Calculated properties

Stillinger-Weber (force field) gives Zn2SSe (P3m1) a volume of the conventional unit cell of 342.0 Å³ and a number of atoms in the cell of 16. r2SCAN+D3(BJ) gives Zr3S3Se2Te (Cm) a volume of the conventional unit cell of 457.4 Å³ and a number of formula units Z of 2. r2SCAN predicts that LuHS (P-6m2) has a volume of the conventional unit cell of 41.97 Å³, a number of formula units Z of 1 and a volume per atom of 13.99 Å³. r2SCAN predicts that NpAl4 (Imma) has a volume of the conventional unit cell of 379.4 Å³, a number of formula units Z of 4 and a volume per atom of 18.97 Å³. optB88-vdW predicts that Pb5Si2C (Cmm2) has a volume of the conventional unit cell (Z = 2) of 474.0 Å³. r2SCAN+U gives Ti2OF5 (P3221) a volume of the conventional unit cell of 337.7 Å³, a number of atoms in the cell of 24 and a volume per atom of 14.07 Å³. PET-OMat-S (machine-learned potential) predicts that copper silver sulfide (P63/mmc) has a volume of the conventional unit cell of 100.8 Å³ and a number of formula units Z of 2. r2SCAN predicts that SrPbH6 (R-3) has a volume of the conventional unit cell (hexagonal axes) of 285.4 Å³, a number of atoms in the cell of 24 and a volume per atom of 11.89 Å³. MACE-MPA-0 (machine-learned potential) gives rock-salt gallium monotelluride (Fm-3m) a volume of the conventional unit cell (8 atoms) of 207.6 Å³. HSE06 predicts that Na2TiTeO6 (R3) has a volume of the conventional unit cell (hexagonal axes) of 373.2 Å³ and a number of formula units Z of 3. PBEsol gives Ta3V2Si (Cmmm) a volume of the conventional unit cell (Z = 2) of 183.9 Å³. GFN1-xTB (tight binding) gives In5AlN6 (P3m1) a volume of the conventional unit cell (12 atoms) of 198.6 Å³.